Calculated properties

Crystal  Symmetry  System  Method  Remark  Magnetic moment [μB per atom]
Pt3Ni5Fe4  P-1  -  r2SCAN meta-GGA  -  1.42
gadolinium gallium garnet (Gd3Ga5O12)  Ia-3d  -  BEEF-vdW  -  0.00
Cu3Ti2  I4/mmm  +0.5% biaxial strain in the (001) plane  HSE06 hybrid DFT  doubtful: the k-mesh, or the interpolation on it, may be too coarse  0.30
CrAuO2  R-3m  on the lattice of AuNiO2  r2SCAN meta-GGA  -  0.75